formula  space group  case  functional  result  experimental value
LaMgNiGe₂  P4/nmm  -  r²SCAN  convex hull distance ΔE_hull 0.0 meV per atom; cohesive energy 4.33 eV atom⁻¹; electronic density of states at the Fermi level N(E_F) 0.34 per eV per atom; γ_band 4.00 mJ/(mol K²); D_calc 6.22 g cm⁻³  -
Sc₄SnC₂Se  P6̄m2  -  r²SCAN  convex hull distance ΔE_hull 10 meV per atom; cohesive energy 5.72 eV atom⁻¹; electronic density of states at the Fermi level N(E_F) 0.20 per eV per atom; γ_band 3.76 mJ/(mol K²); D_calc 4.79 g cm⁻³; formation enthalpy with spin-orbit coupling -1.076 eV atom⁻¹  -
Y2Ir2O7  Fd-3m  -  r²SCAN  lattice vibrational entropy at 50 K 12 J/(mol K); lattice vibrational entropy at 100 K 51 J/(mol K); lattice vibrational entropy at 200 K 136 J/(mol K); lattice vibrational entropy at 298 K 211 J/(mol K); lattice vibrational entropy at 600 K 376 J/(mol K); lattice vibrational entropy at 1000 K 509 J/(mol K)  -
Mg₂MnRh₉  P4/mmm  -  r²SCAN  convex hull distance ΔE_hull 53 meV per atom; cohesive energy 4.84 eV atom⁻¹; electronic density of states at the Fermi level N(E_F) 0.99 per eV per atom; γ_band 28.0 mJ/(mol K²); D_calc 10.14 g cm⁻³  -
BiGaO₄  Cmmm  -  r²SCAN  convex hull distance ΔE_hull 80 meV per atom; cohesive energy 4.10 eV atom⁻¹; electronic density of states at the Fermi level N(E_F) 0.008 per eV per atom; γ_band 0.114 mJ/(mol K²); D_calc 8.07 g cm⁻³; formation enthalpy with spin-orbit coupling -1.271 eV atom⁻¹  -
Zr₂PdSb₃  P4̄m2  +3% biaxial strain in the (001) plane  PBEsol+DMFT  electronic specific-heat coefficient γ 6.780 mJ/(mol K²)  -
VMo  Cmmm  -  PBEsol+DMFT  electronic specific-heat coefficient γ 4.624 mJ/(mol K²)  -
Cu3Sn  P63/mmc  -  r²SCAN, harmonic, at constant volume  C_v (r2SCAN, harmonic, T = 298 K) 96.0 J/(mol K)  Cu3Sn (phase not stated): heat capacity 101 J/(mol K) (298 K)